First-principles data

- Sr2Rh5B4 [Fmmm]: Meep, on r²SCAN extinction ratio of the wire-grid polarizer at 365 nm 22.9 dB, wire grid polariser transmission at 365 nm 65 %
- YZr2N3 [I4/mmm]: Meep, on r²SCAN extinction ratio of the wire-grid polarizer at 365 nm 5.3 dB, wire grid polariser transmission at 365 nm 76 %